crystal & space group & case & functional & maximum change in position of a host atom [Å] \\
\hline
Mg2 Pd3 Sc1 & #123 & neutral H in an interstitial position (H$_\text{i}$), 24-atom supercell & r2SCAN meta-GGA & 0.198 \\